First-principles data

Within DFT (r2SCAN), MoHS (space group R3m) is found to have a cell volume V (hexagonal axes, Z = 3) of 132.4 Å³ and a volume per atom of 14.71 Å³.
Within r²SCAN+rVV10, Sc3TeCl7 (space group P3m1) is found to have a cell volume of 303.6 Å³ and a number of formula units Z of 1.
Within SevenNet-l3i5 (machine-learned potential), TiSi (space group Cmmm) is found to have a volume of the conventional unit cell (4 atoms) of 58.71 Å³.
Hf3Cd4B4 (space group P-3m1) was studied in DFT (r2SCAN), where its volume of the conventional unit cell (Z = 1) equals 165.9 Å³.